When BaScSe2F in P4/mmm is calculated with r2SCAN, the mean LO phonon frequency ωLO is 33 meV.
We ran r2SCAN on MgTi2O5 (magnesium dititanate) in C2/c and found that its mean LO phonon frequency ωLO is 87 meV.